{"formula": "Ho6WO12", "sg": "No. 148", "xc": "r²SCAN", "bulk modulus [GPa]": 164}
{"formula": "NiAuBi3", "sg": "No. 11", "xc": "GGA-PBEsol", "bulk modulus [GPa]": 61}